cobalt rhodite (CoRh2O4) [Pnma, #62] by r²SCAN+U => cell volume V (28 atoms) 303.8 Å³
RhAg2Zn3 [Cmmm] by r2SCAN => unit cell volume 355.0 Å³, number of atoms in the cell 24, volume per atom 14.79 Å³
ZnInPS [R3m] by r2SCAN => unit cell volume (hexagonal axes, Z = 3) 275.2 Å³, volume per atom 22.93 Å³
ordered Na0.5Rb0.5Te0.5Se0.5 [P3m1, #156] by WC => unit cell volume 146.8 Å³, number of atoms in the cell 4, volume per atom 36.71 Å³